First-principles data

crystal & symmetry & system & theory & remark & result \\
\hline
orthorhombic WMoPt2Al4 & Pmmm, #47 & - & HSEsol & - & N(E) within ~0.2 eV of E_F 0.388 states/eV per atom \\
tetragonal SrPtGe3 & I4mm, #107 & fixed SrNiGe3 cell & DFT (r2SCAN) & - & lowest ω_opt(Γ) (< 0 if imaginary) 99.68 cm⁻¹ \\
monoclinic Mg2Ge3O8 & C2/m, #12 & lithium substituting for magnesium & r²SCAN with HSE06 band edges & further charges may be stable & (0/-) CTL above the VBM 1.67 eV; (0/-) CTL below the CBM 3.65 eV \\
triclinic NaBiGe2Cl8 & P-1, #2 & - & r²SCAN+rVV10 & - & average electron effective mass 1.10 mₑ \\
cubic La12Ni6Te & Im-3, #204 & - & DFT (r2SCAN) & - & main component V_zz of the EFG tensor at La -7.23 ×10²¹ V/m²; η_Q(La) 0.36; La quadrupolar coupling magnitude 36.0 MHz; max. NQR freq. (La) 7.61 MHz; main component V_zz of the EFG tensor at Ni 7.31 ×10²¹ V/m²; η_Q(Ni) 0.46 \\
orthorhombic MgCuZn3O5 & Imm2, #44 & - & DFT (LDA) & - & heat of formation -1.68 eV per atom \\
rhombohedral Ir & R-3m, #166 & - & DFT (r2SCAN) & without LO-TO splitting & highest Γ-point phonon frequency 191 cm⁻¹ \\
Mg2IrO4 & C2221 & - & DFT (r2SCAN) & - & volume magnetization μ_0M 0.00 T \\